When F<sub>6</sub>Na<sub>2</sub>Ti in P321 is calculated with DFT-r2SCAN (remark: signs depend on the cell's orientation), the r<sub>41</sub>^el is 0.00 pm/V and the r<sub>11</sub>^el is -0.02 pm/V.
We ran r²SCAN+rVV10 on PtBi2 in Pbca and found that its 44 component of the elastic stiffness tensor in Voigt notation is 26.2 GPa, its 55 component of the elastic stiffness tensor in Voigt notation is 36.7 GPa and its 66 component of the elastic stiffness tensor in Voigt notation is 35.1 GPa.
When Co<sub>3</sub>Ge<sub>3</sub>H<sub>2</sub>Zr<sub>3</sub> in P-62m is calculated with DFT-r2SCAN, the Ge 4p orbital occupancy per atom is 3.0, the Ge 4p-band center vs. E<sub>F</sub> (occupied states) is -3.62 eV, the H 1s orbital occupancy per atom is 1.1 and the H 1s-band center vs. E<sub>F</sub> (occupied states) is -7.42 eV.
We ran DFT-r2SCAN on Au<sub>4</sub>Ca<sub>2</sub>Ga<sub>3</sub>Sn in P-4m2 and found that its PDOS(E<sub>F</sub>) of calcium 3d orbitals per eV per atom of Ca is 0.37, its PDOS(E<sub>F</sub>) of gold 5d orbitals per eV per atom of Au is 0.10, its PDOS(E<sub>F</sub>) of gallium 4s orbitals per eV per atom of Ga is 0.070, its PDOS(E<sub>F</sub>) of gallium 4p orbitals per eV per atom of Ga is 0.51, its PDOS(E<sub>F</sub>) of tin 5s orbitals per eV per atom of Sn is 0.065 and its PDOS(E<sub>F</sub>) of tin 5p orbitals per eV per atom of Sn is 0.38.
When C<sub>2</sub>CaK<sub>2</sub>O<sub>6</sub> in R-3m (300 K) is calculated with DFT-r2SCAN, the frequency ω at which the normalized cumulative κ<sub>L</sub> reaches 50% is 70 cm⁻¹.
When P-6m2 MoC(10-10) on Fmmm Cs2P3(100) is calculated with r²SCAN+rVV10, the shortest nearest-neighbour distance across the interface is 1.78 angstrom and the dipole potential step across the interface is 3.37 eV.
When In<sub>3</sub>Rh<sub>2</sub>Y<sub>3</sub>Zn in P-62m is calculated with PET-OMAD-S (machine-learned potential), the min. optical phonon freq. at Γ (imag. as negative) is 83.35 cm⁻¹.
We ran DFT-HSE06 on F on O's site in YP5O14 in C2/c (site 8f at 0.08 0.07 0.09) and found that its (+1/-1) level relative to the valence band maximum is 4.44 eV and its (+1/-1) level's depth below the conduction band minimum is 3.06 eV.
We ran DFT-HSE06 on Bi<sub>6</sub>Br<sub>6</sub>NiO<sub>12</sub>Sr<sub>5</sub> in Amm2 and found that its calculated bandgap energy is 3.35 eV.
We ran r²SCAN+rVV10 shifted to the HSE06 gap on C<sub>10</sub>H<sub>7</sub>NO<sub>2</sub> in P-1 and found that its calculated absorption onset energy minus bandgap is 0.20 eV, its threshold energy for direct absorption of 10 per micrometer is 2.61 eV, its coefficient of direct absorption for 589 nm light is 0.00 per μm and its ideal solar cell efficiency η (thickness L = 0.5 μm, direct absorption) is 9.7 %.
We ran DFT-r2SCAN on Ag<sub>2</sub>P<sub>2</sub>Sr in I4/mmm and found that its PDOS(E<sub>F</sub>) of strontium 4d orbitals per eV per atom of Sr is 0.35, its PDOS(E<sub>F</sub>) of silver 4d orbitals per eV per atom of Ag is 0.048 and its PDOS(E<sub>F</sub>) of phosphorus 3p orbitals per eV per atom of P is 0.29.
We ran r²SCAN+rVV10 on rhombohedral Bi<sub>2</sub>Se<sub>3</sub> (0001) on a tetragonal BaMoO<sub>4</sub> (112) substrate and found that its work of separation is 0.344 J/m^2, its shortest nearest-neighbour distance across the interface is 2.87 angstrom and its dipole potential step across the interface is -0.0834 eV.